Computed values

## Ba2AuI4Br (C2/m)
HSE06 results
net spin moment: 0.00 μ_B/atom

## Y2Pd6B (P4/mmm)
r²SCAN results
net spin moment: 0.00 μ_B/atom

## Tl2Mn2ThSe5 (C2/m, monoclinic)
r²SCAN results
net spin moment: 0.00 μ_B/atom

## BaAlGe (P-6m2, hexagonal)
r2SCAN+rVV10 results
net spin moment: 0.00 μ_B/atom

## Tm2Ir3Cu (R-3m, rhombohedral)
PBEsol results
remark: 4f moments left out
net spin moment: 0.00 μ_B/atom

## ZrGeSb (P4/nmm, tetragonal)
r²SCAN results
net spin moment: 0.00 μ_B/atom

## OsSe2 (Pa-3, cubic)
r²SCAN results
net spin moment: 0.00 μ_B/atom

## RbMgFeF6 (Ima2, orthorhombic)
r2SCAN+U results
net spin moment: 0.00 μ_B/atom

## HfOsB (Pnma, orthorhombic)
PBE results
net spin moment: 0.00 μ_B/atom

## ScCrI6 (R3, rhombohedral)
r2SCAN+rVV10 results
net spin moment: 0.38 μ_B/atom

## Tl2O (P6_3/mmc, hexagonal)
HSE06+D3 results
net spin moment: 0.00 μ_B/atom

## BeTi2O3 (P-62m, hexagonal)
r2SCAN+U results
net spin moment: 0.00 μ_B/atom